Computed values

At the PBE+D3(BJ)-ATM+SOC level, GaAl2As3 [P3m1] shows a conventional cell volume (6 atoms) of 137.0 Å³.

According to revTPSS, lanthanum boride (LaB3) [C2/c] has a unit cell volume (96 atoms) of 1223 Å³ and a volume per atom of 12.74 Å³.

According to rVV10, tin telluride (SnTe2) [P21/c] has a cell volume V of 442.8 Å³ and a number of formula units Z of 4.

According to r2SCAN+rVV10, stetindite (CeSiO4) has a unit cell volume of 302.6 Å³ and a number of atoms in the cell of 24.

At the r2SCAN level, intermetallic YPtAg [Cmcm] shows a unit cell volume (12 atoms) of 244.8 Å³ and a volume per atom of 20.40 Å³.

At the r2SCAN+rVV10 level, chromium titanium niobium sulfide (CrTiNb2S4) [P2/c] shows a unit cell volume (16 atoms) of 245.3 Å³.

According to PBEsol, titanium niobium silicide (TiNbSi4) [F222] has a cell volume V of 338.3 Å³, a number of atoms in the cell of 24 and a volume per atom of 14.09 Å³.

At the LDA level, Cd3Be2Se4Te [Imm2] shows a cell volume V of 464.9 Å³ and a number of formula units Z of 2.

At the PBE+D3(BJ) level, Ge5S3Se7 [Cm] shows a unit cell volume of 642.7 Å³ and a number of formula units Z of 2.

At the PBEsol level, LiAg3 [P63/mmc] shows a unit cell volume (Z = 2) of 128.3 Å³ and a volume per atom of 16.03 Å³.

According to r2SCAN+rVV10, CsNpPuCl6 [C2/c] has a unit cell volume of 1326 Å³, a number of atoms in the cell of 36 and a volume per atom of 36.84 Å³.

According to HSE06, vanadium oxide (V5O6) [Cm] has a cell volume of 675.8 Å³ and a number of atoms in the cell of 66.

At the r2SCAN level, Y2Te2Se [R-3m] shows a unit cell volume (hexagonal axes) of 497.7 Å³, a number of atoms in the cell of 15 and a volume per atom of 33.18 Å³.

At the r2SCAN+rVV10 level, rubidium gold fluoride (Rb2AuF) [I4/mcm] shows a unit cell volume of 468.6 Å³ and a number of formula units Z of 4.

According to PBE, SrTiO3 [R3m] has a unit-cell volume (hexagonal axes) of 185.1 Å³ and a number of formula units Z of 3.

According to r2SCAN, K2NbO3(OH) [Cm] has a unit cell volume of 215.5 Å³ and a number of formula units Z of 2.